Mg2GeSiN4 (Pmn21, orthorhombic), Al atom occupying a Si lattice site (Al_Si)
functional: r2SCAN with HSE06 band edges
remark: further charges may be stable
zero-phonon transition energy for electron capture by the q = 0 defect: 2.95 eV
d_FC (electron capture, initial charge state 0): 0.61 eV
avg. phonon energy (e⁻ capture at q = 0): 68 meV
lower bound on the Huang–Rhys factor S for electron capture in charge state 0: 9.0
classical barrier for nonradiative electron capture in the 0 charge state: 2.26 eV
luminescence peak if a centre of charge 0 captures an electron radiatively: 2.34 eV

zinc blende GeSi, Au atom occupying a Si lattice site (Au_Si)
functional: r2SCAN with HSE06 band edges
remark: further charges may be stable
zero-phonon line (ZPL) for hole capture at q = -1: 0.62 eV
reorganisation energy λ for hole capture by a centre of charge -1: 0.15 eV
⟨ħω⟩ (h⁺ capture, initial q = -1): 29 meV
lower limit on the Huang–Rhys factor for hole capture by a center of charge -1: 5.3
classical barrier ΔE_b for non-radiative hole capture in the -1 charge state: 0.35 eV
peak emission energy E_em for hole capture at charge -1 (if radiative): 0.46 eV

Mg4ZrN4 (P-1, triclinic), C atom occupying a N lattice site (C_N), 2i site at (0.5, 0.8, 0.9)
functional: r2SCAN with HSE06 band edges
zero-phonon line (ZPL) for hole capture at q = -1: 1.33 eV
reorganisation energy λ for hole capture by a centre of charge -1: 0.47 eV
⟨ħω⟩ (h⁺ capture, initial q = -1): 57 meV
lower limit on the Huang–Rhys factor for hole capture by a center of charge -1: 8.3
classical barrier ΔE_b for non-radiative hole capture in the -1 charge state: 0.39 eV

MgCdTe2 (I-42d, tetragonal), vanadium atom occupying a Mg lattice site
functional: r2SCAN+rVV10 with HSE06 band edges
zero-phonon transition energy for electron capture by the q = +1 defect: 1.32 eV
d_FC (electron capture, initial charge state +1): 0.30 eV
avg. phonon energy (e⁻ capture at q = +1): 18 meV
lower bound on the Huang–Rhys factor S for electron capture in charge state +1: 17.0
classical barrier for nonradiative electron capture in the +1 charge state: 0.86 eV
luminescence peak if a centre of charge +1 captures an electron radiatively: 1.02 eV

Rb2Mg5As4 (Cmcm), C on As's site, site 8g at 0.16 0.75 0.25
functional: r2SCAN+rVV10 with HSE06 band edges
remark: further charges may be stable
zero-phonon transition energy for electron capture by the q = 0 defect: 1.41 eV
d_FC (electron capture, initial charge state 0): 0.36 eV
avg. phonon energy (e⁻ capture at q = 0): 34 meV
lower bound on the Huang–Rhys factor S for electron capture in charge state 0: 10.6
classical barrier for nonradiative electron capture in the 0 charge state: 0.75 eV
luminescence peak if a centre of charge 0 captures an electron radiatively: 1.05 eV

Ga2TeS2 (I41md, tetragonal), N atom occupying a S lattice site (N_S)
functional: r2SCAN+rVV10 with HSE06 band edges
remark: further charges may be stable
zero-phonon transition energy for electron capture by the q = 0 defect: 2.18 eV
d_FC (electron capture, initial charge state 0): 0.53 eV
avg. phonon energy (e⁻ capture at q = 0): 35 meV
lower bound on the Huang–Rhys factor S for electron capture in charge state 0: 15.2
classical barrier for nonradiative electron capture in the 0 charge state: 1.27 eV
luminescence peak if a centre of charge 0 captures an electron radiatively: 1.64 eV

ZnInGaO4 (R3m), Fe on Ga's site
functional: r2SCAN with HSE06 band edges
zero-phonon transition energy for electron capture by the q = +1 defect: 1.64 eV
d_FC (electron capture, initial charge state +1): 0.89 eV
avg. phonon energy (e⁻ capture at q = +1): 79 meV
lower bound on the Huang–Rhys factor S for electron capture in charge state +1: 11.2
classical barrier for nonradiative electron capture in the +1 charge state: 0.16 eV
luminescence peak if a centre of charge +1 captures an electron radiatively: 0.76 eV

K2AuP (Cmcm, orthorhombic), Tm atom occupying an Au lattice site (Tm_Au)
functional: r2SCAN+rVV10 with HSE06 band edges
zero-phonon line (ZPL) for hole capture at q = 0: 0.84 eV
reorganisation energy λ for hole capture by a centre of charge 0: 0.18 eV
peak emission energy E_em for hole capture at charge 0 (if radiative): 0.66 eV
full width at half maximum of the emission band at 300 K for hole capture at charge 0: 0.23 eV

BaZnGaF7 (P21/c, monoclinic), vacant F site (Vac_F), Wyckoff 4e, x = 0.02, y = 0.52, z = 0.73
functional: r2SCAN with HSE06 band edges
remark: further charges may be stable
zero-phonon line (ZPL) for hole capture at q = -1: 4.91 eV
reorganisation energy λ for hole capture by a centre of charge -1: 2.23 eV
⟨ħω⟩ (h⁺ capture, initial q = -1): 38 meV
lower limit on the Huang–Rhys factor for hole capture by a center of charge -1: 57.9
classical barrier ΔE_b for non-radiative hole capture in the -1 charge state: 0.81 eV
peak emission energy E_em for hole capture at charge -1 (if radiative): 2.68 eV

bismuth oxyiodate (Pca21, orthorhombic), C atom occupying an O lattice site (C_O), 4a site at (0.15, 0.7, 0.23)
functional: r2SCAN+rVV10 with HSE06 band edges
remark: further charges may be stable
zero-phonon line (ZPL) for hole capture at q = +1: 2.16 eV
classical barrier ΔE_b for non-radiative hole capture in the +1 charge state: 0.03 eV

KTaS5 (P21/c, monoclinic), O atom occupying a S lattice site (O_S), Wyckoff 4e, x = 0.2, y = 0.22, z = 0.81
functional: r2SCAN with HSE06 band edges
zero-phonon line (ZPL) for hole capture at q = -2: 1.43 eV
reorganisation energy λ for hole capture by a centre of charge -2: 0.29 eV
⟨ħω⟩ (h⁺ capture, initial q = -2): 26 meV
classical barrier ΔE_b for non-radiative hole capture in the -2 charge state: 1.10 eV
peak emission energy E_em for hole capture at charge -2 (if radiative): 1.14 eV
full width at half maximum of the emission band at 300 K for hole capture at charge -2: 0.30 eV

Ba6SrZr(BO3)6 (R-3, rhombohedral), Al atom occupying a Zr lattice site (Al_Zr)
functional: r2SCAN with HSE06 band edges
remark: further charges may be stable
zero-phonon transition energy for electron capture by the q = 0 defect: 4.38 eV
d_FC (electron capture, initial charge state 0): 1.22 eV
avg. phonon energy (e⁻ capture at q = 0): 79 meV
lower bound on the Huang–Rhys factor S for electron capture in charge state 0: 15.5
classical barrier for nonradiative electron capture in the 0 charge state: 2.05 eV
luminescence peak if a centre of charge 0 captures an electron radiatively: 3.16 eV

Ba2InO3F (P4/nmm, tetragonal), O on the F site (O_F)
functional: r2SCAN with HSE06 band edges
remark: further charges may be stable
zero-phonon transition energy for electron capture by the q = 0 defect: 2.92 eV
d_FC (electron capture, initial charge state 0): 1.03 eV
avg. phonon energy (e⁻ capture at q = 0): 38 meV
lower bound on the Huang–Rhys factor S for electron capture in charge state 0: 26.7
classical barrier for nonradiative electron capture in the 0 charge state: 0.87 eV
luminescence peak if a centre of charge 0 captures an electron radiatively: 1.89 eV

BaSrCu2Se2F2 (P4mm, tetragonal), vacant Se site (Vac_Se), 1a site at (0, 0, 0.5)
functional: r2SCAN with HSE06 band edges
zero-phonon transition energy for electron capture by the q = +2 defect: 1.57 eV
d_FC (electron capture, initial charge state +2): 0.64 eV
avg. phonon energy (e⁻ capture at q = +2): 14 meV
lower bound on the Huang–Rhys factor S for electron capture in charge state +2: 45.7
classical barrier for nonradiative electron capture in the +2 charge state: 0.34 eV
luminescence peak if a centre of charge +2 captures an electron radiatively: 0.93 eV

BaCuScS3 (Cmcm), S vacancy, site 8f at 0 0.37 0.55
functional: r2SCAN with HSE06 band edges
remark: further charges may be stable
zero-phonon line (ZPL) for hole capture at q = +1: 1.13 eV
reorganisation energy λ for hole capture by a centre of charge +1: 0.61 eV
⟨ħω⟩ (h⁺ capture, initial q = +1): 23 meV
lower limit on the Huang–Rhys factor for hole capture by a center of charge +1: 26.5
classical barrier ΔE_b for non-radiative hole capture in the +1 charge state: 0.11 eV
peak emission energy E_em for hole capture at charge +1 (if radiative): 0.53 eV

Cd3BeTe4 (I-42m), interstitial H
functional: r2SCAN+rVV10 with HSE06 band edges
zero-phonon line (ZPL) for hole capture at q = 0: 1.29 eV
reorganisation energy λ for hole capture by a centre of charge 0: 0.69 eV
⟨ħω⟩ (h⁺ capture, initial q = 0): 128 meV
classical barrier ΔE_b for non-radiative hole capture in the 0 charge state: 0.13 eV

tribarium silicate (I4/mcm, tetragonal), As atom occupying a Si lattice site (As_Si)
functional: r2SCAN with HSE06 band edges
remark: further charges may be stable
zero-phonon line (ZPL) for hole capture at q = -1: 2.64 eV
reorganisation energy λ for hole capture by a centre of charge -1: 1.37 eV
⟨ħω⟩ (h⁺ capture, initial q = -1): 50 meV
lower limit on the Huang–Rhys factor for hole capture by a center of charge -1: 27.3
classical barrier ΔE_b for non-radiative hole capture in the -1 charge state: 0.29 eV
peak emission energy E_em for hole capture at charge -1 (if radiative): 1.27 eV

MgZnSe2 (Pmn21, orthorhombic), Zn on the Se site (Zn_Se), 2a site at (0, 0.43, 0.13)
functional: r2SCAN+rVV10 with HSE06 band edges
zero-phonon transition energy for electron capture by the q = +2 defect: 1.60 eV
d_FC (electron capture, initial charge state +2): 0.66 eV
avg. phonon energy (e⁻ capture at q = +2): 17 meV
lower bound on the Huang–Rhys factor S for electron capture in charge state +2: 39.5
classical barrier for nonradiative electron capture in the +2 charge state: 0.33 eV
luminescence peak if a centre of charge +2 captures an electron radiatively: 0.94 eV

V2O5 (Pnma), S on O's site, site 4c at 0.29 0.25 0.88
functional: r2SCAN+rVV10 with HSE06 band edges
remark: further charges may be stable
zero-phonon transition energy for electron capture by the q = +1 defect: 1.80 eV
d_FC (electron capture, initial charge state +1): 0.94 eV
avg. phonon energy (e⁻ capture at q = +1): 59 meV
lower bound on the Huang–Rhys factor S for electron capture in charge state +1: 16.0
classical barrier for nonradiative electron capture in the +1 charge state: 0.20 eV
luminescence peak if a centre of charge +1 captures an electron radiatively: 0.86 eV

BaTiF6 (R-3m), Y on Ba's site
functional: r2SCAN with HSE06 band edges
remark: further charges may be stable
zero-phonon line (ZPL) for hole capture at q = 0: 4.50 eV
reorganisation energy λ for hole capture by a centre of charge 0: 1.42 eV
⟨ħω⟩ (h⁺ capture, initial q = 0): 53 meV
classical barrier ΔE_b for non-radiative hole capture in the 0 charge state: 1.68 eV
peak emission energy E_em for hole capture at charge 0 (if radiative): 3.09 eV
full width at half maximum of the emission band at 300 K for hole capture at charge 0: 0.73 eV

BaBi2O4 (C2/m), Sn on Bi's site, site 4i at 0.43 0 0.74
functional: r2SCAN+rVV10 with HSE06 band edges
zero-phonon line (ZPL) for hole capture at q = -1: 1.87 eV
reorganisation energy λ for hole capture by a centre of charge -1: 0.76 eV
⟨ħω⟩ (h⁺ capture, initial q = -1): 39 meV
lower limit on the Huang–Rhys factor for hole capture by a center of charge -1: 19.4
classical barrier ΔE_b for non-radiative hole capture in the -1 charge state: 0.40 eV
peak emission energy E_em for hole capture at charge -1 (if radiative): 1.11 eV

Ca3Al3NbSi2O14 (P321, trigonal), P atom occupying a Si lattice site (P_Si)
functional: r2SCAN with HSE06 band edges
zero-phonon line (ZPL) for hole capture at q = 0: 4.38 eV
reorganisation energy λ for hole capture by a centre of charge 0: 1.28 eV
⟨ħω⟩ (h⁺ capture, initial q = 0): 68 meV
lower limit on the Huang–Rhys factor for hole capture by a center of charge 0: 18.8
classical barrier ΔE_b for non-radiative hole capture in the 0 charge state: 1.87 eV
peak emission energy E_em for hole capture at charge 0 (if radiative): 3.10 eV

rhombohedral lanthanum gallate (R-3c, rhombohedral), N atom occupying an O lattice site (N_O)
functional: r2SCAN with HSE06 band edges
zero-phonon transition energy for electron capture by the q = 0 defect: 3.52 eV
d_FC (electron capture, initial charge state 0): 0.96 eV
avg. phonon energy (e⁻ capture at q = 0): 52 meV
lower bound on the Huang–Rhys factor S for electron capture in charge state 0: 18.7
luminescence peak if a centre of charge 0 captures an electron radiatively: 2.56 eV

SrNH (Pnma), H vacancy
functional: r2SCAN with HSE06 band edges
zero-phonon transition energy for electron capture by the q = 0 defect: 2.01 eV
d_FC (electron capture, initial charge state 0): 0.76 eV
avg. phonon energy (e⁻ capture at q = 0): 47 meV
lower bound on the Huang–Rhys factor S for electron capture in charge state 0: 16.1
classical barrier for nonradiative electron capture in the 0 charge state: 0.52 eV

Ba2BiTaO6 (C2/m, monoclinic), Pb atom occupying a Bi lattice site (Pb_Bi)
functional: r2SCAN with HSE06 band edges
remark: The perfect crystal gains by a distortion that a defect or a carrier set off in another calculation, so it is probably unstable at 0 K, and these numbers are for the undistorted form
zero-phonon transition energy for electron capture by the q = 0 defect: 2.79 eV
d_FC (electron capture, initial charge state 0): 0.98 eV
avg. phonon energy (e⁻ capture at q = 0): 74 meV
lower bound on the Huang–Rhys factor S for electron capture in charge state 0: 13.2
classical barrier for nonradiative electron capture in the 0 charge state: 0.84 eV
luminescence peak if a centre of charge 0 captures an electron radiatively: 1.81 eV

wurtz-stannite AgCd2GaS4, vacant S site (Vac_S), on the 4b lattice site at 0.23, 0.67, 0.61
functional: r2SCAN with HSE06 band edges
remark: further charges may be stable
zero-phonon line (ZPL) for hole capture at q = +1: 1.42 eV
reorganisation energy λ for hole capture by a centre of charge +1: 1.06 eV
⟨ħω⟩ (h⁺ capture, initial q = +1): 18 meV
lower limit on the Huang–Rhys factor for hole capture by a center of charge +1: 59.4
classical barrier ΔE_b for non-radiative hole capture in the +1 charge state: 0.03 eV

anatase titanium dioxide (I41/amd, tetragonal), Br atom occupying an O lattice site (Br_O)
functional: DD-RSH-CAM
remark: further charges may be stable
zero-phonon line (ZPL) for hole capture at q = 0: 4.10 eV
reorganisation energy λ for hole capture by a centre of charge 0: 0.94 eV
⟨ħω⟩ (h⁺ capture, initial q = 0): 92 meV
lower limit on the Huang–Rhys factor for hole capture by a center of charge 0: 10.2
peak emission energy E_em for hole capture at charge 0 (if radiative): 3.16 eV

β-LiAsSe2, H interstitial (H_i)
functional: r2SCAN with HSE06 band edges
zero-phonon transition energy for electron capture by the q = 0 defect: 0.65 eV
d_FC (electron capture, initial charge state 0): 0.36 eV
avg. phonon energy (e⁻ capture at q = 0): 57 meV
classical barrier for nonradiative electron capture in the 0 charge state: 0.06 eV

TiF4 (Pnma), Ta on Ti's site, site 4c at 0.07 0.25 0.14
functional: r2SCAN+rVV10 with HSE06 band edges
remark: further charges may be stable; Its formation energy is below zero at every Fermi level, so either the crystal takes up this defect in bulk, or a competing phase that would limit it isn't listed
zero-phonon line (ZPL) for hole capture at q = 0: 4.81 eV
reorganisation energy λ for hole capture by a centre of charge 0: 1.41 eV
⟨ħω⟩ (h⁺ capture, initial q = 0): 74 meV
lower limit on the Huang–Rhys factor for hole capture by a center of charge 0: 19.0
classical barrier ΔE_b for non-radiative hole capture in the 0 charge state: 2.06 eV
peak emission energy E_em for hole capture at charge 0 (if radiative): 3.40 eV

Bi2WO6 (Pca21), Bi vacancy, site 4a at 0.02 0.08 0
functional: r2SCAN with HSE06 band edges
zero-phonon line (ZPL) for hole capture at q = 0: 1.68 eV
classical barrier ΔE_b for non-radiative hole capture in the 0 charge state: 0.07 eV

praseodymium oxybromide (P4/nmm, tetragonal), N atom occupying an O lattice site (N_O)
functional: r2SCAN+rVV10 with HSE06 band edges
zero-phonon transition energy for electron capture by the q = 0 defect: 3.64 eV
avg. phonon energy (e⁻ capture at q = 0): 32 meV
luminescence peak if a centre of charge 0 captures an electron radiatively: 2.77 eV

C6H2PO2F5 (P21), H vacancy, site 2a at 0.47 0.0 0.89
functional: r2SCAN+rVV10 with HSE06 band edges
zero-phonon line (ZPL) for hole capture at q = -1: 2.72 eV